Computed values

| Formula | Symmetry | Case | Theory | Remark | Maximum drift velocity of electrons [10⁷ cm/s] | Field at which electrons reach 90% of their maximum velocity [kV/cm] | Field at the electrons' peak velocity [kV/cm] | Fall of the electrons' velocity between the field of its maximum and twice that field [%] | Mean velocity of electrons over their first 50 nm at 100 kV/cm [10⁷ cm/s] | Electron mobility along the field by Monte Carlo [cm²/(V s)] |
|---|---|---|---|---|---|---|---|---|---|---|
| Mg2ZnAs2 | P3m1 | bands: hse06, direction: fastest, kelvin: 300, field: 100, length: 50, mass: 0.08 | ensemble Monte Carlo (on r²SCAN's valleys corrected by HSE06, with an input set by hand) | with an input chosen by hand, with couplings borrowed from higher states | 1.90 | 19 | 26 | 26 | 4.03 | 1200 |